DFT results

| formula | symmetry | method | result |
|---|---|---|---|
| AuCu5 | Pmmn, No. 59 | PET-OMAD-S (machine-learned potential) | conventional cell volume (Z = 2) 148.0 Å³ |
| CsCaLuF6 | F-43m, No. 216 | r²SCAN+rVV10 | cell volume V 679.3 Å³; number of atoms in the cell 36 |
| In3GaSe2S2 | P3m1, No. 156 | DFT-LDA | cell volume V (8 atoms) 203.1 Å³ |
| CaScIrPt | Amm2, No. 38 | TM | cell volume V (Z = 2) 152.3 Å³; volume per atom 19.04 Å³ |